Simulation summary

According to PBEsol, Ti4TaMn in C2/m has a unit-cell volume (Z = 2) of 184.7 Å³ and a volume per atom of 15.39 Å³. According to PET-OMat-S (machine-learned potential), Zr<sub>6</sub>LuSc in P-6m2 has a unit-cell volume of 191.7 Å³ and a number of atoms in the cell of 8. According to PBE, FeLi<sub>3</sub>P<sub>2</sub> in Pn-3m has a unit-cell volume (Z = 2) of 177.0 Å³. At the PET-OMAD-S+D3(BJ) (machine-learned potential) level, In3GaAl2Sb6 in Cm shows a unit-cell volume of 733.1 Å³ and a number of formula units Z of 2. At the PBEsol+D3 level, potassium chloride in P6<sub>3</sub>/mmc shows a unit-cell volume of 146.5 Å³, a number of atoms in the cell of 4 and a volume per atom of 36.62 Å³. According to PBEsol, Co4Ni4AsP3 in I4mm has a unit-cell volume of 266.9 Å³ and a number of atoms in the cell of 24. According to r2SCAN, TiTa4Fe5 in P4/mmm has a unit-cell volume (10 atoms) of 141.3 Å³ and a volume per atom of 14.13 Å³. At the PBEsol level, PbCs<sub>3</sub>Sb<sub>3</sub> in Cm shows a unit-cell volume of 615.0 Å³ and a number of formula units Z of 2. According to SevenNet-l3i5 (machine-learned potential), Al<sub>4</sub>Ni<sub>2</sub>Ta<sub>3</sub> in C222 has a unit-cell volume (Z = 2) of 279.4 Å³. According to r2SCAN, sodium cyanate in R3m has a unit-cell volume (hexagonal axes) of 167.2 Å³ and a number of atoms in the cell of 12. At the HSE06 level, Ta2VO6 in C2/m shows a unit-cell volume (18 atoms) of 226.2 Å³. According to PBEsol, Al<sub>3</sub>Cu<sub>2</sub>NiHfSc<sub>2</sub> in Ima2 has a unit-cell volume of 571.3 Å³ and a number of formula units Z of 4. At the PET-MAD-S 1.6 (machine-learned potential) level, Ag<sub>5</sub>Pd in Cmmm shows a unit-cell volume (12 atoms) of 204.2 Å³. At the r2SCAN+rVV10 level, NiK<sub>2</sub>C<sub>2</sub> in P-3m1 shows a unit-cell volume of 109.2 Å³, a number of atoms in the cell of 5 and a volume per atom of 21.84 Å³. According to N12, CuAg in P4/mmm has a unit-cell volume of 28.93 Å³ and a number of formula units Z of 1. At the PBE level, BaSrPd4P4 in C2/m shows a unit-cell volume of 371.6 Å³ and a number of formula units Z of 2. At the r2SCAN level, Rh<sub>5</sub>Sc<sub>2</sub>Te in Pbam shows a unit-cell volume (Z = 2) of 249.3 Å³. According to r2SCAN, PbCs<sub>2</sub>P<sub>2</sub> in Ibam has a unit-cell volume (Z = 4) of 788.2 Å³. According to r2SCAN+rVV10, TaWO<sub>6</sub>H in P1 has a unit-cell volume of 103.7 Å³, a number of formula units Z of 1 and a volume per atom of 11.52 Å³. At the HSE06 level, NiNbSrAs2 in I-4m2, tetragonal shows a unit-cell volume of 207.3 Å³, a number of formula units Z of 2 and a volume per atom of 20.73 Å³. According to r2SCAN, OsTcZr<sub>2</sub> in Fm-3m has a unit-cell volume (16 atoms) of 280.3 Å³. At the SevenNet-l3i5 (machine-learned potential) level, ZnSc2PbO6 in P-6m2 shows a unit-cell volume (Z = 1) of 130.0 Å³ and a volume per atom of 13.00 Å³. According to HSE12, Sr2PdZnN in P4/mmm has a unit-cell volume of 108.6 Å³ and a number of atoms in the cell of 5. At the PBEsol level, Ga<sub>2</sub>InMn<sub>2</sub> in Cmmm (remark: not the ground state) shows a unit-cell volume of 152.3 Å³ and a number of atoms in the cell of 10. According to r2SCAN, CdRb<sub>2</sub>F<sub>6</sub> in Fm-3m has a unit-cell volume of 632.0 Å³ and a number of atoms in the cell of 36. According to r2SCAN, InRhZr<sub>2</sub> in P4/mmm has a unit-cell volume (Z = 1) of 79.28 Å³ and a volume per atom of 19.82 Å³. According to PBE, cubic germanium selenide has a unit-cell volume of 181.2 Å³ and a number of atoms in the cell of 8. At the r2SCAN level, VMnF<sub>4</sub> in Cmmm shows a unit-cell volume (Z = 2) of 152.3 Å³. At the r2SCAN level, Ir<sub>6</sub>RuW<sub>5</sub> in Immm shows a unit-cell volume (Z = 2) of 353.0 Å³. According to r2SCAN, Co<sub>2</sub>La<sub>3</sub>Si<sub>2</sub> in Pbcm has a unit-cell volume (Z = 4) of 589.1 Å³. According to LDA, CsBiRe2O8 in P-3m1 has a unit-cell volume (12 atoms) of 237.3 Å³. At the RPBE level, TaRuNi2 in P4/mmm shows a unit-cell volume of 53.83 Å³ and a number of atoms in the cell of 4.